Computed values

[r2SCAN] CaLuCuSe2S (space group Cmcm): energy separation between the two highest valence bands = 0.00 eV
[r2SCAN] ScAlSiO5 (space group P-1, No. 2): calculated density = 3.46 g/cm³, signed distance to the hull of all other phases (positive above) = 60 meV per atom, E_coh per atom = 6.65 eV atom⁻¹
[LDA] hexagonal Ni3In, [0001] axis strained uniaxially by -2.4%: magnetic moment per atom = 0.08 μB per atom
[r2SCAN+U] NiRhTeO6 (space group P42nm, No. 102): basal-plane hole effective mass = 2.0 m_0, hole eff. mass (c direction) = 17 m_0